Calculated properties

Ge3Pd4Pt2 (Amm2)
functional: PET-OMat-S (machine-learned potential)
unit cell volume: 282.0 Å³
number of atoms in the cell: 18

TaMoRuPt (Pmmm)
functional: DFT (r2SCAN)
unit cell volume: 61.32 Å³
number of atoms in the cell: 4

K4NaPu3O12 (Im-3m)
functional: DFT (r2SCAN)
unit cell volume: 620.0 Å³
number of atoms in the cell: 40

antimony telluride (Sb2Te3) (R-3m)
functional: vdW-DF3-opt2
unit cell volume (hexagonal axes, 30 atoms): 985.2 Å³
volume per atom: 32.84 Å³

Cd2O6SnTi (R3)
functional: DFT-PBE
unit cell volume (hexagonal axes, Z = 3): 388.1 Å³

Ga5Ni4Ru (P4/mmm)
functional: r2SCAN+rVV10
unit cell volume: 121.6 Å³
number of formula units Z: 1
volume per atom: 12.16 Å³

Ag3AsK3Sb (R3m)
functional: SevenNet-0+D3(BJ) (machine-learned potential)
unit cell volume (hexagonal axes): 674.3 Å³
number of atoms in the cell: 24
volume per atom: 28.10 Å³

AuMoTi2 (Fm-3m)
functional: MS2
unit cell volume: 254.3 Å³
number of atoms in the cell: 16

C16 Zr2Ni (I4/mcm)
functional: r2SCAN+rVV10
unit cell volume: 217.4 Å³
number of atoms in the cell: 12

stannite-type CdCu2SiTe4
functional: hybrid DFT (HSE06)
unit cell volume (16 atoms): 452.6 Å³

HfZrTi2Si4 (Pm)
functional: DFT-PBEsol
unit cell volume (8 atoms): 126.9 Å³

Ge2HfO8Ti (Pmm2)
functional: DFT-PBEsol
unit cell volume: 133.7 Å³
number of atoms in the cell: 12
volume per atom: 11.14 Å³